Computed values

Calculations on the (010) BPS4 surface (I222, #23) (outermost layer 2 S, subsurface BP) with r²SCAN+rVV10 yield an outward shift δz of outer S atoms with respect to mid-slab of 0.10 Å.
With r2SCAN, we obtain for the (110) marcasite-type RuAs2 surface (outermost layer As, subsurface As and 2 Ru) an outward shift δz of outer As atoms with respect to mid-slab of -0.53 Å.
With r²SCAN+U, we obtain for the (011) FeB2O4 surface (P-1, #2) (outermost layer B, subsurface 2 O) an outward shift δz of outer B atoms with respect to mid-slab of -0.31 Å.
Calculations on the (001) Sr2CoWO6 surface (P-1, #2) (outermost layer half a plane of Co, subsurface O) with r²SCAN+U yield an outward shift δz of outer Co atoms with respect to mid-slab of -0.59 Å.
Calculations on the (100) TiGe surface (Pnma, #62) (outermost layer Ti, subsurface Ge) with r2SCAN yield an outward shift δz of outer Ti atoms with respect to mid-slab of -0.45 Å.
With r2SCAN, we obtain for the (100) Y2AlGe3 surface (Pnma, #62) (outermost layer Ge, subsurface Al) an outward shift δz of outer Ge atoms with respect to mid-slab of -0.16 Å.
Calculations on the (010) Cs3AlGe2O7 surface (C2/c, #15) (outermost layer 2 Cs, subsurface O) with r2SCAN yield an outward shift δz of outer Cs atoms with respect to mid-slab of -0.15 Å.
Calculations on the (111) surface of Sr2MgWO6 (Fm-3m) (ending in half a plane of Mg over SrO3) with r2SCAN yield an outward shift δz of outer Mg atoms with respect to mid-slab of -0.38 Å.
With r²SCAN+rVV10, we obtain for the (101) KCdCl3 surface (Pnma, #62) (outermost layer Cl, subsurface K) an outward shift δz of outer Cl atoms with respect to mid-slab of -0.05 Å.
Calculations on the (121) Y3Zn4Ga4 surface (Immm, #71) (outermost layer Zn, subsurface Ga) with r2SCAN yield an outward shift δz of outer Zn atoms with respect to mid-slab of -0.20 Å.
With r2SCAN, we obtain for the (110) Fe3Ir surface (Fm-3m, #225) (outermost layer Fe3Ir, subsurface Fe3Ir) an outward shift δz of outer Fe atoms with respect to mid-slab of 0.02 Å and an outward shift δz of outer Ir atoms with respect to mid-slab of -0.09 Å.
Calculations on the (10-4) Sr2SiTe2S2 surface (P21/m, #11) (outermost layer Sr0.5Te0.5 (out of Sr2SiTe2S2), subsurface half a plane of Sr2SiTe2S2, Sr1.5SiTe1.5S2 (out of Sr2SiTe2S2) and Sr2SiTe2S2) with r²SCAN+rVV10 yield an outward shift δz of outer Sr atoms with respect to mid-slab of -0.37 Å and an outward shift δz of outer Te atoms with respect to mid-slab of 0.04 Å.
Calculations on the (10-1) Cs3AlTe3 surface (P21/c, #14) (outermost layer Te, subsurface Cs, Cs, Cs and Al) with r²SCAN+rVV10 yield an outward shift δz of outer Te atoms with respect to mid-slab of -0.02 Å.
Calculations on the (001) Ba2Sb surface (I4/mmm, #139) (outermost layer Ba, subsurface Sb) with r²SCAN+rVV10 yield an outward shift δz of outer Ba atoms with respect to mid-slab of -0.06 Å.
With r2SCAN, we obtain for the (100) Sc4O4S3 surface (Amm2, #38) (outermost layer half a plane of ScOS, subsurface ScO) an outward shift δz of outer O atoms with respect to mid-slab of -0.15 Å, an outward shift δz of outer Sc atoms with respect to mid-slab of -0.24 Å and an outward shift δz of outer S atoms with respect to mid-slab of -0.13 Å.
With r2SCAN, we obtain for the (010) surface of β-Ga2Se3 (Cc) (ending in half a plane of Ga2Se2 over GaSe) an outward shift δz of outer Se atoms with respect to mid-slab of -0.18 Å and an outward shift δz of outer Ga atoms with respect to mid-slab of -1.17 Å.
Calculations on the (0001) MoF3 surface (R-3c, #167) (outermost layer half a plane of Mo, subsurface 3 F) with r²SCAN+U yield an outward shift δz of outer Mo atoms with respect to mid-slab of -1.00 Å.
With r2SCAN, we obtain for the (10-10) Rh surface (P63/mmc, #194) (outermost layer Rh, subsurface 2 Rh) an outward shift δz of outer Rh atoms with respect to mid-slab of -0.14 Å.
With r2SCAN, we obtain for the (001) Sc6Ni5 surface (Immm, #71) (outermost layer half a plane of Sc2Ni, subsurface Sc2Ni and Ni) an outward shift δz of outer Sc atoms with respect to mid-slab of -0.13 Å and an outward shift δz of outer Ni atoms with respect to mid-slab of -0.36 Å.
Calculations on the (10-12) surface of SrMg2P2 (P-3m1) (ending in P over Mg) with r2SCAN yield an outward shift δz of outer P atoms with respect to mid-slab of -0.11 Å.
With r2SCAN, we obtain for the (101) surface of KNaNdNbO5 (P4/nmm) (ending in half a plane of Na over half a plane of Na and 2 O) an outward shift δz of outer Na atoms with respect to mid-slab of -0.23 Å.
Calculations on the (10-110) facet of RbFe(SeO3)(SeO4) (R-3m, #166) (outermost layer O, subsurface O, O and Se) with r²SCAN+U yield an outward shift δz of outer O atoms with respect to mid-slab of -0.58 Å.
With r2SCAN, we obtain for the (010) surface of Gd3GaO6 (Cmc21) (ending in 2 O over O) an outward shift δz of outer O atoms with respect to mid-slab of -0.45 Å.
With r2SCAN, we obtain for the (10-10) surface of YAl3C3 (P63/mmc) (ending in Al2C (out of Al3C3) over AlC2 (out of Al3C3) and 2 Y) an outward shift δz of outer Al atoms with respect to mid-slab of -0.31 Å and an outward shift δz of outer C atoms with respect to mid-slab of -0.14 Å.
Calculations on the (100) surface of In3AlSb4 (P-43m) (ending in half a plane of In over 2 Sb) with r²SCAN+rVV10 yield an outward shift δz of outer In atoms with respect to mid-slab of -1.40 Å.
Calculations on the (010) Cu2ZnSiTe3S surface (Cm, #8) (outermost layer Te, subsurface Cu) with r2SCAN yield an outward shift δz of outer Te atoms with respect to mid-slab of 0.18 Å.
With r2SCAN, we obtain for the (112) CaCu2F8 surface (I422, #97) (outermost layer F, subsurface 2 F) an outward shift δz of outer F atoms with respect to mid-slab of -0.03 Å.
With r2SCAN, we obtain for the (001) surface of Ruddlesden-Popper Sr2SnO4 (I4/mmm) (ending in O over Sr) an outward shift δz of outer O atoms with respect to mid-slab of -0.01 Å.
With r2SCAN, we obtain for the (0001) YCo3 surface (R-3m, #166) (outermost layer half a plane of Co, subsurface Y) an outward shift δz of outer Co atoms with respect to mid-slab of -0.36 Å.
With r2SCAN, we obtain for the (001) Zr4PSe5 surface (C2/m, #12) (outermost layer half a plane of Se, subsurface Se and Zr) an outward shift δz of outer Se atoms with respect to mid-slab of -0.05 Å.
With r²SCAN+rVV10, we obtain for the (100) AgInAl4Se8 surface (C2, #5) (outermost layer Se, subsurface AlSe and AgInAl2Se4) an outward shift δz of outer Se atoms with respect to mid-slab of -0.01 Å.
Calculations on the (11-20) Gd6MoO12 surface (R-3, #148) (outermost layer Gd, subsurface O) with r2SCAN yield an outward shift δz of outer Gd atoms with respect to mid-slab of -0.18 Å.